Computed values

When V_{B}–H_{i} in hexagonal boron nitride is calculated with HSE, the trap level Et − Ev (0/-1) is 1.70 eV, the trap depth Ec − Et (0/-1) is 3.85 eV, the trap level Et − Ev (-1/-2) is 3.64 eV and the trap depth Ec − Et (-1/-2) is 1.91 eV.

When RaSrMgWO6 (F-43m) is calculated with r²SCAN, the electron occupation of the 5d subshell per tungsten atom is 3.1, the mean energy of the filled tungsten 5d states measured from the valence band edge is -3.98 eV, the electron occupation of the 2p subshell per oxygen atom is 5.1 and the mean energy of the filled oxygen 2p states measured from the valence band edge is -1.99 eV.

We ran HSE on SrLaTa2O3N3 (No. 1) and found that its calculated lowest direct bandgap is 2.06 eV.

When AgPI3 (No. 2) is calculated with r²SCAN+rVV10, the average Bader volume of Ag is 23.1 Å^3, the average Bader volume of P is 21.0 Å^3 and the average Bader volume of I is 46.2 Å^3.

When Pt4B (No. 166) is calculated with r²SCAN, the Im ε_inter at ħω = 3 eV is 13 and the Im ε_inter at ħω = 5 eV is 7.1.

When EuLiSF (P4/nmm) is calculated with HSE, the c44 is 35.95 GPa, the largest on-site spin moment is 6.861 Bohr magnetons, the Voigt-Reuss-Hill Poisson ratio ν_VRH is 0.238, the polycrystalline longitudinal elastic wave velocity vl is 4.422 km s⁻¹, the polycrystalline transverse sound velocity is 2.591 km s⁻¹ and the Debye temperature from elastic wave velocities is 330.1 K.

When Ba5Sr2In5 (No. 166) is calculated with r²SCAN, the average net Bader charge per Ba atom is 1.06 e, the average net Bader charge per Sr atom is 1.19 e and the average net Bader charge per In atom is -1.53 e.

When Sr(SeH)Br (No. 12) is calculated with r²SCAN+rVV10, the hole density-of-states effective mass is 7.8 mₑ, the hole effective density of states (Nv) at 300 K is 5.5e+20 cm⁻³ and the energy offset between the first and second valence bands is 0.37 eV.

We ran r²SCAN on RbNa2BN2 (No. 139) and found that its hole eff. mass (ab plane) is 3.6 mₑ and its m*h,∥c is 1.8 mₑ.

When AuSn4(010) [Ccce] on top of TiSe2(0001) [P-3m1] is calculated with r²SCAN+rVV10, the ideal work of separation is 0.54 J/m2, the minimum atom–atom distance between film and substrate is 2.64 angstrom and the work function difference (AuSn4 minus TiSe2) is -1.27 eV.

We ran r²SCAN+rVV10 on Sn6TeSe2S3 (C2/m) (remark: metallic, and in good metals electrons carry most of the heat) and found that its B/G is 1.90, its speed of sound (longitudinal) is 3.42 km s⁻¹, its transverse acoustic velocity is 1.90 km s⁻¹, its mean sound speed is 2.12 km s⁻¹, its ΘD is 211 K and its lower limit of lattice thermal conductivity is 0.45 W/m·K.

We ran r²SCAN+SOC on Ta5V5Ru2 (No. 51) (SL with (m, n) = (2, 2)) and found that its DOS near EF (about ±0.4 eV) is 0.832 states/eV per atom.

When In2Ga4PSb5 (P3m1) is calculated with r²SCAN, the V/N is 29.5 Å^3/atom.

When CaPt2In (No. 194) is calculated with r²SCAN, the real part of the dielectric function at 633 nm is -4.6 and the Im(ε) at 633 nm is 11.

We ran r²SCAN with HSE06 band edges on O vacancy in MgSn2O3 (Pnma) (site 4c at 0.09 0.25 0.05) (remark: further charges may be stable) and found that its trap level Et − Ev (+2/+1) is 0.32 eV, its trap depth Ec − Et (+2/+1) is 1.31 eV, its trap level Et − Ev (+1/0) is 0.55 eV and its trap depth Ec − Et (+1/0) is 1.07 eV.

We ran r²SCAN on EuAgP (No. 194) and found that its modulus of rigidity is 38.8 GPa, its E is 97.3 GPa, its Poisson's ratio σ is 0.25, its D_calc is 7.27 g/cc, its hydrostatic bulk modulus is 61.8 GPa and its AU is 0.31.

We ran HSE on O on N's site in amorphous Al3O3N (mean over sites, Fermi level at the valence band's top, against O2 molecules and N2 molecules) (remark: this method failed its lab check in oxides; a learned potential made the glass; the carrier often lies away from the defect) and found that its formation energy of the defect with charge 0 is -1.22 eV and its formation energy of the defect with charge -1 is 2.70 eV.

We ran PET-OMat-S (machine-learned potential) on Pb3SnSeS3 (No. 8) and found that its highest phonon frequency at q = 0 for the cell used in the calculation is 206.3 1/cm and its energy of mixing ΔE_mix (reference states: Pb3SnS4 and Pb3SnSe4, both in space group C2/m) is 5.181 meV/atom.

When YCuAs2 (No. 129) is calculated with r²SCAN, the reflectance at 450 nm is 41 %, the reflectance at 550 nm is 41 %, the reflectance at 633 nm is 48 % and the reflectance at 650 nm is 48 %.

We ran GGA-PBEsol on Pb2Cd3S4Se (No. 160) and found that its formation enthalpy is -0.47 eV/atom.

When Ca2ZrN2 (No. 164) is calculated with r²SCAN, the formation enthalpy is -1.36 eV/atom.

When Zr5C3As2 (No. 166) is calculated with r²SCAN (remark: metallic, and in good metals electrons carry most of the heat), the Wiedemann–Franz electronic thermal conductivity at 300 K is 21 W/m·K, the B/G is 1.56, the speed of sound (longitudinal) is 7.03 km s⁻¹, the transverse acoustic velocity is 4.14 km s⁻¹, the mean sound speed is 4.58 km s⁻¹, the ΘD is 544 K and the lower limit of lattice thermal conductivity is 1.4 W/m·K.

When GaCr(BO3)2 (R-3) is calculated with r²SCAN+U, the root mean square atomic displacement (O, ∥ c, 298 K) is 0.073 angstrom and the rms thermal displacement of O atoms normal to the c axis at 298 K is 0.059 angstrom.

When magnesium selenite (No. 62) is calculated with r²SCAN, the C11 is 122 GPa, the C12 is 27.4 GPa, the C13 is 19.6 GPa, the C22 is 215 GPa, the C23 is 77.5 GPa and the C33 is 175 GPa.

We ran r²SCAN+rVV10 on MgHgTe2 (I-42d) and found that its energy above the hull (EAH) is 15 meV/atom, its cohesive energy per atom is 2.47 eV/atom, its D_calc is 5.86 g/cc and its formation energy per atom including spin-orbit coupling is -0.583 eV/atom.

When Cd2AlSbSe2 (R3m) is calculated with r²SCAN+rVV10, the B0 is 54 GPa.

We ran r²SCAN on TlInSe2O6F2 (No. 6) and found that its In–neighbour distance averaged over the 7 closest atoms is 2.219 angstrom and its Tl–neighbour distance averaged over the 7 closest atoms is 2.261 angstrom.

We ran r²SCAN+rVV10 with HSE06 band edges on the V_{Ba} defect in Ba2GeSb4S10 (No. 135) (at the defect's most favorable μ limit) and found that its energy of defect formation with the Fermi level at the gap centre is 0.84 eV.

We ran r²SCAN+D3(BJ) on C6H10Cl4N4Sn (No. 2) (under 4 GPa) and found that its V/N is 11.1 Å^3/atom.

When ZrTiCu2Al2 (No. 122) is calculated with r²SCAN, the net magnetization is 0.00 μB per atom.

When CdCoS2 (No. 115) is calculated with r²SCAN+rVV10 (remark: not the ground state), the net magnetization is 0.75 μB per atom.

When La2PtO5 (No. 12) is calculated with r²SCAN+rVV10, the formation enthalpy is -2.66 eV/atom.